Simulation summary

Task: estimate the r2SCAN meta-GGA result for Ir3Al3Ge4 (Im-3m).
Answer: net magnetic moment 0.00 μB/atom

Q: What does r2SCAN meta-GGA give for BaSr6GdMg8O16 (Pm)?
A: The net magnetic moment is 0.00 μB/atom.

Q: What does r2SCAN0 give for cubic perovskite TlMnCl3 (remark: in its own antiferromagnetic order)?
A: The net magnetic moment is 0.00 μB/atom.

Task: estimate the r2SCAN+U result for MgNi(BO3)2 (R-3).
Answer: net magnetic moment 0.00 μB/atom

Q: What does r2SCAN meta-GGA give for Gd(HF)(BF4)2F (P2_1/m)?
A: The net magnetic moment is 0.00 μB/atom.

Task: estimate the vdW-DF2 result for Co2AlSi (Fm-3m) (+0.8% biaxial strain parallel to (110)).
Answer: net magnetic moment 0.29 μB/atom

Task: estimate the r2SCAN meta-GGA result for SrNiO2 (Cmcm).
Answer: net magnetic moment 0.00 μB/atom

Task: estimate the r2SCAN+U result for Na2Ni2CoO6 (C2/m).
Answer: net magnetic moment 0.00 μB/atom

Q: What does HSE06 hybrid DFT give for CsCl-type CoHf (lattice parameters set to CoIn values)?
A: The net magnetic moment is 0.49 μB/atom.

Task: estimate the r2SCAN meta-GGA result for MnZr3S6 (Cmc2_1).
Answer: net magnetic moment 0.33 μB/atom

Task: estimate the r2SCAN meta-GGA result for VNi12Ga3 (P4/mmm).
Answer: net magnetic moment 0.12 μB/atom

Q: What does r2SCAN+rVV10 give for Ba6BiAl(BO3)6 (R-3)?
A: The net magnetic moment is 0.00 μB/atom.